{"formula": "half-Heusler yttrium platinum antimonide (311) surface", "case": "terminated by Y over Sb, from the bulk band edges", "xc": "r2SCAN meta-GGA", "surface electron affinity [eV]": 2.28}
{"formula": "monoclinic Ba4ErRu3O12 (11-1) surface", "sg": "#8", "case": "terminated by BaO over BaO3, from the bulk band edges", "xc": "r2SCAN meta-GGA", "remark": "4f levels left out", "surface electron affinity [eV]": 3.07}
{"formula": "Bi2Sb4S4Te5", "case": "2D sheet", "xc": "HISS", "remark": "doubtful", "electron affinity [eV]": 4.49}
{"formula": "orthorhombic ZnFeF4 (010) surface", "sg": "#65", "case": "terminated by F over ZnFeF2, from the bulk band edges", "xc": "r²SCAN+U", "surface electron affinity [eV]": 3.52}
{"formula": "MgTiO3", "sg": "P-1", "case": "(010) surface, 9.7 Å film", "xc": "PBEsol+U", "surface electron affinity [eV]": 3.53}
{"formula": "orthorhombic BaSrMnSe3 (100) surface", "sg": "#62", "case": "terminated by Sr over Se, Ba, Se, Mn and Se, from the bulk band edges", "xc": "r²SCAN+rVV10", "surface electron affinity [eV]": 1.10}
{"formula": "monoclinic AgZnInTe3 (112) surface", "sg": "#8", "case": "terminated by AgZnInTe3 over AgZnInTe3, from the bulk band edges", "xc": "HSE06 hybrid DFT", "surface electron affinity [eV]": 4.05}
{"formula": "orthorhombic ZrTiGe2O8 (100) surface", "sg": "#35", "case": "9.6 Å thin film", "xc": "GGA-PBEsol", "surface electron affinity [eV]": 6.24}
{"formula": "tetragonal indium phosphide (100) surface", "sg": "#136", "case": "14.3 Å thin film", "xc": "HSE06 hybrid DFT", "surface electron affinity [eV]": 3.93, "experiment": "InP (F-43m): surface electron affinity = 4.3 eV ((100) face, cleaned and annealed surface, UV photoemission)"}
{"formula": "spinel Y2CdS4 (110) surface", "case": "terminated by half a layer of Y over S, from the bulk band edges", "xc": "HSE06 hybrid DFT", "surface electron affinity [eV]": 3.84}
{"formula": "CsB3O5", "sg": "P212121", "case": "(011) surface, ending in O over CsB, from the bulk band edges", "xc": "HSE06 hybrid DFT", "surface electron affinity [eV]": 0.27}
{"formula": "α-cesium perrhenate (001) surface", "case": "7.3 Å thin film", "xc": "HSE06@PBE", "surface electron affinity [eV]": 2.41}
{"formula": "monoclinic CsH2N (110) surface", "sg": "#11", "case": "9.6 Å thin film", "xc": "PBEsol+D3(BJ)", "surface electron affinity [eV]": 1.10}
{"formula": "trigonal CaIr2P2 (0001) surface", "sg": "#154", "case": "terminated by half a layer of Ir over P, from the bulk band edges", "xc": "r2SCAN meta-GGA", "surface electron affinity [eV]": 3.88}
{"formula": "tetragonal Cs2CaCl2I2 (100) surface", "sg": "#139", "case": "10.8 Å thin film", "xc": "r2SCAN meta-GGA", "surface electron affinity [eV]": 1.09}
{"formula": "monoclinic Pb2FeBiO6 (010) surface", "sg": "#12", "case": "8.5 Å thin film", "xc": "r²SCAN+rVV10", "remark": "not the ground state", "surface electron affinity [eV]": 4.89}